## TiTaS (P4/nmm)
PBEsol+DMFT results
electronic heat capacity coefficient γ: 3.666 mJ/(mol K²)